DFT results

BaRu2Ge2 in Fddd, electron transport | r²SCAN with spin–orbit coupling (remark: The undoped crystal's own electrons and holes change the coefficient by 10 μV/K or more up to 10²¹ per cm³ at 300 K, up to 10²¹ at 600 K and up to 10²¹ at 900 K, and the second set's often at heavier doping and lower temperature too. Those values, of which some even have their sign reversed, hang on the overlap, and on giving electrons and holes the same relaxation time. HSE06 gives these bands no gap) | Seebeck coefficient at 300 K (doping 1e+18 per cm³): 36 μV/K | Seebeck coefficient at 300 K (doping 1e+19 per cm³): 36 μV/K | Seebeck coefficient at 300 K (doping 1e+20 per cm³): 35 μV/K | Seebeck coefficient at 300 K (doping 1e+21 per cm³): -22 μV/K
lithium metaantimonate (LiSbO3) in Pnna, hole transport | HSE06 with spin–orbit coupling | Seebeck coefficient at 300 K (doping 1e+18 per cm³): 642 μV/K | Seebeck coefficient at 300 K (doping 1e+19 per cm³): 444 μV/K | Seebeck coefficient at 300 K (doping 1e+20 per cm³): 250 μV/K | Seebeck coefficient at 300 K (doping 1e+21 per cm³): 87 μV/K